According to DFT (r2SCAN), Heusler Ru2MnSi in Fm-3m has an E_f of -0.57 eV per atom.